Computed values

Compound, Space group, Case, Functional, Remark, Result
WMo5, No. 12, -, r²SCAN, -, theoretical band gap with spin-orbit coupling 0.00 eV
C6H14Cl4N2Pd, No. 2, -, r2SCAN+rVV10, -, mean Bader charge (N) -1.07 e; mean Bader charge (H) 0.16 e; mean Bader charge (Pd) 0.64 e; mean Bader charge (C) 0.25 e; mean Bader charge (Cl) -0.56 e
RbYPo2, No. 166, -, r2SCAN shifted to the HSE06 gap + spin-orbit coupling, -, theoretical onset above band gap 0.75 eV; onset of direct absorption at 10 per μm 1.94 eV; direct absorption at 589 nm 26 per μm; efficiency of an ideal solar cell 0.5 μm thick by direct absorption 13.6 %
V3O5F, No. 31, -, r2SCAN+U, -, mean on site force constant (V) 329 N/m; mean on site force constant (O) 205 N/m; mean on site force constant (F) 115 N/m
PbTcCl6, No. 12, -, HSE, -, theoretical least direct gap 2.89 eV
Gd2SCl4, No. 15, -, HSE, -, theoretical least direct gap 4.68 eV
AgAu2CuIn2, No. 156, -, LDA, -, density of states within about 0.2 eV of the Fermi level 0.277 states/eV per atom
AlGeBr5, No. 9, -, r2SCAN+rVV10, -, electron mass (along [10−1]) 0.35 m_e; electron mass (along b) 2.8 m_e; electron mass (at 7° from [101]) 4.2 m_e
monoclinic ZrO2, No. 14, C_O-F_i complex, PBE0, C_O–F_i(+2) can rearrange into a lower defect; C_O–F_i(0) can rearrange into a lower defect; the host may rearrange around C_O–F_i(0); C_O–F_i can rearrange into a lower defect, transition level above valence band (+2/0) 3.41 eV
Mg2Al2S2Se3, No. 164, -, rVV10, -, formation energy -1.2 eV/atom
TiTaFe4SnGe, P4/mmm, "double counting: fixed, bands: pbesol, kelvin: 600", PBEsol+DMFT at 600 K with a fixed double counting, -, "magnetic ions' share of the states at the poorer edge of the gap by DMFT, taken as 0 if there is no gap or a wide band sets it 0.00 %"
Rb5KSOTe, No. 99, -, r²SCAN, -, lowest optical phonon at the zone centre (negative if imaginary) 27.89 cm⁻¹
Mg3TiO2(BO3)2, No. 26, -, r²SCAN, -, bulk modulus 147 GPa
BaAgF5, No. 2, -, r2SCAN + spin-orbit coupling, -, r2SCAN gap with the coupling 1.45 eV
Ba2RhSn2, C2/m, -, r²SCAN, -, field gradient Vzz (Rh) 5.81 ×10²¹ V/m²; field gradient's asymmetry (Rh) 0.23
NiRhCuZn, No. 216, "neutral Va_Zn center, μ_Zn at the Zn-rich limit", r²SCAN, -, unrelaxed formation energy 2.90 eV; change of net moment -0.2 μB
La2FeCo2, No. 71, -, r2SCAN + spin-orbit coupling, -, "orbital moments (spins along a, Co) 0.056 μB"
Nb4VZnSb2 (101) surface, No. 140, -, r²SCAN, -, surface energy 1.8 J/m2
Ag3Al5, No. 10, -, GGA-PBEsol, -, lowest optical phonon at the zone centre (negative if imaginary) 76.07 cm⁻¹; electron-phonon coupling constant λ 0.389; electrons' mean free path at 300 K 13.06 nm
AuCuGa2O4, No. 187, at 4 GPa, GGA-PBEsol, -, lowest optical phonon at the zone centre (negative if imaginary) 47.28 cm⁻¹
Cs3Ag2HgF9, No. 164, -, HSE, -, theoretical band gap 0.1 eV
TlCr3Se5, No. 12, -, r²SCAN, -, other spins edge below the valence band top 0.22 eV; other spins edge above the conduction band bottom 0.08 eV
Co2RuIr2, No. 164, -, r2SCAN + spin-orbit coupling, -, magnetic anisotropy constant 1.50 MJ/m³; magnetic anisotropy energy 0.30 meV per magnetic atom
Mn2CoPo3, No. 36, -, r²SCAN, -, density 7.76 g/cm³; energy above competing phases 195 meV/atom; cohesive energy 2.97 eV/atom; states at Fermi level 0.23 per eV per atom
Cs2RbCrOF5, No. 42, -, r2SCAN+U, -, electron density of states mass 3.6 m_e; effective density of conduction states at 300 K 1.7e+20 per cm³; distance to the next conduction band of its spin 1.83 eV; distance to the conduction bottom of the other spin 1.71 eV; hole mass 9.0 m_e; hole density of states mass 6.9 m_e
CaRhPdAs2, No. 119, -, r²SCAN, -, field gradient Vzz (Ca) -0.73 ×10²¹ V/m²; field gradient's asymmetry (Ca) 0.00; quadrupole coupling size (Ca) 0.716 MHz; highest NQR line (Ca) 0.153 MHz; field gradient Vzz (Rh) 0.77 ×10²¹ V/m²; field gradient's asymmetry (Rh) 0.00
Mn2CuAl5, No. 38, -, r²SCAN, -, net magnetic moment 0.6 μB/atom
HfVFe, Imma, -, r2SCAN + spin-orbit coupling, -, magnetic anisotropy constant 3.32 MJ/m³; magnetic anisotropy energy 0.47 meV per magnetic atom; spin magnetisation 0.13 T
Zr6RhTe2, No. 189, -, the RPA on formation and cohesion (on r2SCAN's orbitals), -, cohesive energy by the RPA 5.80 eV per atom
YZrRhCu, F-43m, -, r²SCAN, -, states at the Fermi level 0.73 per eV per atom
Mg2VO3, No. 164, -, HSE, -, sizes of the largest moments within atomic spheres (V) 2.18 μB
amorphous Ge50Te50, -, -, r2SCAN+rVV10, a learned potential made the glass, harmonic heat capacity (500 K) 0.246 J/(g K); harmonic heat capacity (600 K) 0.247 J/(g K)